NaV2O4 (C2/c) was studied in r²SCAN+U, where its volume of the unit cell (Z = 4) equals 332.6 Å³ and its volume per atom equals 11.88 Å³.

Within ωB97X, Sr2SeF2 (I4/mmm, #139) is found to have a unit cell volume of 210.3 Å³ and a number of formula units Z of 2.

NaCl-type tin(II) sulfide was studied in DFT-PBEsol, where its conventional cell volume equals 193.5 Å³ and its number of atoms in the cell equals 8.

Within hybrid DFT (HSE06), LaPd (Cmcm, #63) is found to have a unit cell volume (8 atoms) of 206.4 Å³.

Sr3Ga2As4 (C2/c) was studied in DFT (LDA), where its volume of the unit cell equals 915.1 Å³ and its number of atoms in the cell equals 36.

Within DFT (r2SCAN), Ta6NbCo6 (R-3m, #166) is found to have a cell volume V (hexagonal axes, 39 atoms) of 548.0 Å³.

Within PET-OMAD-S (machine-learned potential), Pt2Pd2GeSi3 (Pm) is found to have a volume of the conventional unit cell of 120.4 Å³ and a number of atoms in the cell of 8.

InGa3Al4N8 (Cm, #8) was studied in MACE-MPA-0 (machine-learned potential), where its conventional cell volume equals 372.9 Å³ and its number of formula units Z equals 2.

Within DFT (r2SCAN), Y3Rh2Sn3 (Cmcm, #63) is found to have a conventional cell volume of 737.9 Å³ and a number of atoms in the cell of 32.

Within DFT (r2SCAN), Hf4CoZn (P4/mmm, #123) is found to have a unit cell volume of 111.9 Å³ and a number of formula units Z of 1.

Within r²SCAN+rVV10, FeSi-type RuGe is found to have a volume of the unit cell of 113.2 Å³ and a number of formula units Z of 4.

B3PO6 (C2, #5) was studied in DFT-PBE, where its unit cell volume equals 1402 Å³ and its number of formula units Z equals 4.